DFT results

When TiV2Te6 (C2/m) is calculated with r2SCAN+rVV10, the E_above_hull is 67 meV/atom, the cohesive energy is 3.89 eV/atom, the N(E_F) is 0.44 per eV per atom, the unrenormalised electronic heat capacity coefficient is 9.36 mJ/(mol K²), the mass per unit volume is 6.43 g cm⁻³ and the E_form (SOC) is -0.573 eV/atom.